Simulation summary

We ran r2SCAN+rVV10 on YCaSb (I4/mmm) and found that its number of interstitial electrons per formula unit is 0.21.
We ran r2SCAN+rVV10 on La6SbP4 (Cmcm) and found that its number of interstitial electrons per formula unit is 0.05.
When Y7Ca (Fm-3m) is calculated with r2SCAN meta-GGA, the number of interstitial electrons per formula unit is 0.57.
When Mg14CaSb (Amm2) is calculated with r2SCAN meta-GGA, the number of interstitial electrons per formula unit is 0.84.